ZnAlON (Pca21); r2SCAN meta-GGA; modulus of rigidity (G) 82 GPa; elastic modulus 213 GPa
CaYMg4 (F-43m); r2SCAN meta-GGA; modulus of rigidity (G) 24.7 GPa; elastic modulus 60.9 GPa; Poisson ratio 0.23; calculated density 2.32 g/cm3; K 38.1 GPa; universal anisotropy 0.43
Al3Ir2NiZr3 (#189); r2SCAN meta-GGA; modulus of rigidity (G) 68.9 GPa; elastic modulus 182 GPa; Poisson ratio 0.32; calculated density 8.75 g/cm3; K 167 GPa; universal anisotropy 1.6
BW (#187); r2SCAN meta-GGA; modulus of rigidity (G) 87 GPa; elastic modulus 238 GPa; vs observed: BW (β, orthorhombic Bf CrB-type, Cmcm): Young's modulus 608 GPa
Al9Co2 (#14); r2SCAN meta-GGA; modulus of rigidity (G) 83 GPa; elastic modulus 201 GPa
Co2CuNi4 (#166); r2SCAN meta-GGA; modulus of rigidity (G) 94.8 GPa; elastic modulus 247 GPa; Poisson ratio 0.31; calculated density 9.23 g/cm3; K 211 GPa; universal anisotropy 1.4
Bi4S9Sb2 (#15); r2SCAN+rVV10; modulus of rigidity (G) 8.5 GPa; elastic modulus 23.0 GPa; Poisson ratio 0.35; calculated density 5.46 g/cm3; K 25.3 GPa; universal anisotropy 3.4
AgRh2Te4 (#227); r2SCAN+rVV10; modulus of rigidity (G) 17.9 GPa; elastic modulus 50.1 GPa; Poisson ratio 0.40; calculated density 7.74 g/cm3; K 80.4 GPa; universal anisotropy 0.00
Sr3V2O8 (R-3m); r2SCAN meta-GGA; modulus of rigidity (G) 38.8 GPa; elastic modulus 102 GPa; Poisson ratio 0.31; calculated density 4.48 g/cm3; K 87.7 GPa; universal anisotropy 0.34
Hf4Mn (#87); r2SCAN meta-GGA; modulus of rigidity (G) 46.4 GPa; elastic modulus 123 GPa; Poisson ratio 0.33; calculated density 13 g/cm3; K 119 GPa; universal anisotropy 2.3
B6Ta2Zr (#191); r2SCAN meta-GGA; modulus of rigidity (G) 230 GPa; elastic modulus 546 GPa
Pd6AuIn (C2/m); r2SCAN meta-GGA; modulus of rigidity (G) 48.1 GPa; elastic modulus 132 GPa; Poisson ratio 0.37; calculated density 12.5 g/cm3; K 169 GPa; universal anisotropy 1.2
BaCdFSb (#129); r2SCAN meta-GGA; modulus of rigidity (G) 22 GPa; elastic modulus 56 GPa
K3O10S2V (#4); r2SCAN meta-GGA; modulus of rigidity (G) 12.6 GPa; elastic modulus 32.2 GPa; Poisson ratio 0.27; calculated density 2.52 g/cm3; K 23.4 GPa; universal anisotropy 0.38
MnCoNi2 (P4/mmm); r2SCAN meta-GGA; modulus of rigidity (G) 82.4 GPa; elastic modulus 213 GPa; Poisson ratio 0.30; calculated density 8.41 g/cm3; K 173 GPa; universal anisotropy 1.5
AuBr4K (#14); r2SCAN+rVV10; modulus of rigidity (G) 6.0 GPa; elastic modulus 16.0 GPa; Poisson ratio 0.33; calculated density 4.92 g/cm3; K 15.4 GPa; universal anisotropy 1.0; vs observed: density 4.84 g/cm³ (pycnometry)
LaNiPRhSn (#129); r2SCAN meta-GGA; modulus of rigidity (G) 69.9 GPa; elastic modulus 178 GPa; Poisson ratio 0.28; calculated density 8.29 g/cm3; K 132 GPa; universal anisotropy 0.34
Sb3Se4 (C2/m); r2SCAN+rVV10; modulus of rigidity (G) 12.5 GPa; elastic modulus 33.2 GPa; Poisson ratio 0.32; calculated density 5.85 g/cm3; K 27.4 GPa; universal anisotropy 6.8
MnFeB2 (Pmc21); r2SCAN meta-GGA; modulus of rigidity (G) 176 GPa; elastic modulus 404 GPa
Al3K2NaSn15 (#1); r2SCAN+rVV10; modulus of rigidity (G) 22 GPa; elastic modulus 56 GPa
AlLa2Rh2 (#64); r2SCAN meta-GGA; modulus of rigidity (G) 16.9 GPa; elastic modulus 47.4 GPa; Poisson ratio 0.40; calculated density 7.58 g/cm3; K 79.1 GPa; universal anisotropy 2.1
Y2Fe2C3 (C2/m); r2SCAN meta-GGA; modulus of rigidity (G) 82.5 GPa; elastic modulus 204 GPa; Poisson ratio 0.23; calculated density 6.23 g/cm3; K 125 GPa; universal anisotropy 0.33
Ge4O4Se6Si (#82); r2SCAN meta-GGA; modulus of rigidity (G) 10 GPa; elastic modulus 24 GPa
SmPdTl (P-62m); r2SCAN meta-GGA; modulus of rigidity (G) 30.9 GPa; elastic modulus 83.2 GPa; Poisson ratio 0.34; calculated density 11.2 g/cm3; K 89.0 GPa; universal anisotropy 0.17
CoGe2Lu2 (#12); r2SCAN meta-GGA; modulus of rigidity (G) 66 GPa; elastic modulus 163 GPa
Cu8Sc3Zn (#160); r2SCAN meta-GGA; modulus of rigidity (G) 49.0 GPa; elastic modulus 130 GPa; Poisson ratio 0.32; calculated density 6.91 g/cm3; K 121 GPa; universal anisotropy 0.14
Ba5Ga5Si (#187); r2SCAN meta-GGA; modulus of rigidity (G) 20.2 GPa; elastic modulus 50.3 GPa; Poisson ratio 0.25; calculated density 5.32 g/cm3; K 32.6 GPa; universal anisotropy 0.11
O6P2Tc (#15); r2SCAN meta-GGA; modulus of rigidity (G) 25 GPa; elastic modulus 63 GPa
CrCsLiO4 (#14); r2SCAN meta-GGA; modulus of rigidity (G) 10.9 GPa; elastic modulus 29.0 GPa; Poisson ratio 0.34; calculated density 3.47 g/cm3; K 29.4 GPa; universal anisotropy 0.83
C14H6K2O18Tb2 (#2); r2SCAN+rVV10; modulus of rigidity (G) 15.9 GPa; elastic modulus 41.7 GPa; Poisson ratio 0.31; calculated density 2.97 g/cm3; K 34.1 GPa; universal anisotropy 3.2
marokite (CaMn2O4); r2SCAN meta-GGA; modulus of rigidity (G) 78 GPa; elastic modulus 193 GPa
C13H17N3O (#9); r2SCAN+rVV10; modulus of rigidity (G) 5.8 GPa; elastic modulus 15.0 GPa; Poisson ratio 0.29; calculated density 1.34 g/cm3; K 11.7 GPa; universal anisotropy 2.0